At the r2SCAN meta-GGA level, V2Ba3O7 in #11 shows a maximum atomic magnetic moment μ_max of 0.73 μ_B, a spontaneous magnetization of 0.00 T and a ferromagnetic stabilization energy relative to the lowest competing magnetic order of -26 meV per magnetic atom. At the r2SCAN meta-GGA level, the (100) surface of Ga4AsP3 in P-43m (ending in half a plane of AsP over 2 Ga) shows a surface energy σ of 1.16 J/m². According to r2SCAN meta-GGA, BiAsS3 in #62 has a crystal density of 5.00 g/cm3, a ΔE vs. competing phases of 45 meV/atom and an atomisation energy per atom of 3.06 eV atom⁻¹. According to r2SCAN meta-GGA, CuNbZr in #129 has a Vzz at the Zr nucleus of 1.33 ×10²¹ V/m², a Zr quadrupolar asymmetry parameter ηQ of 0.00, an abs(CQ) for Zr of 5.66 MHz, a highest ν_NQR(Zr) of 1.70 MHz, a Vzz at the Nb nucleus of 5.65 ×10²¹ V/m² and a Nb quadrupolar asymmetry parameter ηQ of 0.00. At the r2SCAN meta-GGA level, ZnBa2TeO6 in #225 (for T = 600 K) shows a 100 × F_cubic/F_harmonic at classical thermal displacements of 22, a percentage contribution of four-phonon processes to the scattering of heat-carrying phonons of 20 and a Wigner coherence term as a percentage of total κL of 16. At the r2SCAN+rVV10 and r2SCAN level, ZnDyCsSe3 in #63 shows a vibrational frequency with the highest IR intensity of 128 cm-1, an intensity of the strongest IR band of 336 km/mol, a ΣI_IR of 983 km/mol and a highest polar longitudinal optical phonon frequency of 245 cm-1. At the r2SCAN meta-GGA level, LaFe2P2 in I4/mmm shows an avg. Bader charge (La) of 1.53 e, an avg. Bader charge (Fe) of 0.44 e and an avg. Bader charge (P) of -1.20 e. At the r2SCAN meta-GGA level, In3CdGeN5 in #4 shows a bulk modulus B of 147 GPa.